Computed values

[r²SCAN] YRuRhGa2 (I-4m2): product of resistivity and electron mean free path along the least favourable axis = 62.0 ×10⁻¹⁶ Ω m²
[r2SCAN+rVV10] La6GeAs3P2 (C2/m): product of resistivity and electron mean free path along the least favourable axis = 49.6 ×10⁻¹⁶ Ω m²
[r²SCAN] LiBaAgAs2 (I-4m2): product of resistivity and electron mean free path along the least favourable axis = 131 ×10⁻¹⁶ Ω m²
[r²SCAN] Pd5In (P-62m): product of resistivity and electron mean free path along the least favourable axis = 15.8 ×10⁻¹⁶ Ω m²
[r²SCAN] Y2Nb3Ge4 (P21/c): product of resistivity and electron mean free path along the least favourable axis = 31.2 ×10⁻¹⁶ Ω m²
[r2SCAN+rVV10] Sr8NiZn2 (C2/m): product of resistivity and electron mean free path along the least favourable axis = 44.8 ×10⁻¹⁶ Ω m², degree of spin polarization of the current = -29 %
[r2SCAN+rVV10] La8As4PSe3 (R-3m): product of resistivity and electron mean free path along the least favourable axis = 23.7 ×10⁻¹⁶ Ω m²
[r²SCAN] EuCo2As2 (I4/mmm): product of resistivity and electron mean free path along the least favourable axis = 17.8 ×10⁻¹⁶ Ω m², degree of spin polarization of the current = 33 %
[r²SCAN] Y4ScMg (P4/mmm): product of resistivity and electron mean free path along the least favourable axis = 53.6 ×10⁻¹⁶ Ω m², degree of spin polarization of the current = -22 %
[r²SCAN] Nb5Ge2As (I4/mcm): product of resistivity and electron mean free path along the least favourable axis = 12.7 ×10⁻¹⁶ Ω m²
[r²SCAN] Zr3Ga5 (Cmcm): product of resistivity and electron mean free path along the least favourable axis = 26.0 ×10⁻¹⁶ Ω m²
[r²SCAN] YPd4AuAl2 (I4/mmm): product of resistivity and electron mean free path along the least favourable axis = 43.0 ×10⁻¹⁶ Ω m²
[r²SCAN] La2Ag2Al3 (Cmcm): product of resistivity and electron mean free path along the least favourable axis = 33.8 ×10⁻¹⁶ Ω m², degree of spin polarization of the current = 0.0 %
[r2SCAN+rVV10] CaLa2Bi2 (P4/mbm): product of resistivity and electron mean free path along the least favourable axis = 124 ×10⁻¹⁶ Ω m²
[r²SCAN] La5PtAg4 (P4/mmm): product of resistivity and electron mean free path along the least favourable axis = 18.8 ×10⁻¹⁶ Ω m²
[r²SCAN] Mg3Au2Sn (P4/mmm): product of resistivity and electron mean free path along the least favourable axis = 12.3 ×10⁻¹⁶ Ω m²
[r²SCAN] La3Au4Si2 (C2/m): product of resistivity and electron mean free path along the least favourable axis = 50.2 ×10⁻¹⁶ Ω m²
[r²SCAN] Y2Ru3Si5 (Ibam): product of resistivity and electron mean free path along the least favourable axis = 126 ×10⁻¹⁶ Ω m²
[r²SCAN] Y4AuSe2S (P2/m): product of resistivity and electron mean free path along the least favourable axis = 30.9 ×10⁻¹⁶ Ω m²
[r2SCAN+rVV10] In2GaBi2 (Ibam): product of resistivity and electron mean free path along the least favourable axis = 16.7 ×10⁻¹⁶ Ω m²
[r²SCAN] Y2Au3Zn4Ga (P-4m2): product of resistivity and electron mean free path along the least favourable axis = 18.9 ×10⁻¹⁶ Ω m²
[r²SCAN] La9Mg5Ni4 (P4/mmm): product of resistivity and electron mean free path along the least favourable axis = 38.6 ×10⁻¹⁶ Ω m²
[r2SCAN+U] CuRu2O6 (P42/mnm): product of resistivity and electron mean free path along the least favourable axis = 104 ×10⁻¹⁶ Ω m², degree of spin polarization of the current = 14 %
[r²SCAN] Pd4Se (Fdd2): product of resistivity and electron mean free path along the least favourable axis = 36.2 ×10⁻¹⁶ Ω m²
[r²SCAN] LaIrZn (Pnma): product of resistivity and electron mean free path along the least favourable axis = 28.0 ×10⁻¹⁶ Ω m²
[r²SCAN] Y4PtSe3 (I4/mmm): product of resistivity and electron mean free path along the least favourable axis = 33.9 ×10⁻¹⁶ Ω m², degree of spin polarization of the current = 17 %
[r²SCAN] BaPdInGa (R3m): product of resistivity and electron mean free path along the least favourable axis = 20.3 ×10⁻¹⁶ Ω m²
[r2SCAN+rVV10] Ag2Te3Se4 (C2/c): product of resistivity and electron mean free path along the least favourable axis = 83.0 ×10⁻¹⁶ Ω m²
[r²SCAN] Pd2RhSe4 (P-1): product of resistivity and electron mean free path along the least favourable axis = 25.6 ×10⁻¹⁶ Ω m²
[r²SCAN] ZrPtAl (Pnma): product of resistivity and electron mean free path along the least favourable axis = 27.9 ×10⁻¹⁶ Ω m²
[r²SCAN] Mg5RhPt6 (Immm): product of resistivity and electron mean free path along the least favourable axis = 29.6 ×10⁻¹⁶ Ω m²
[r²SCAN] Li3Mg4Cu (P4/mmm): product of resistivity and electron mean free path along the least favourable axis = 13.3 ×10⁻¹⁶ Ω m²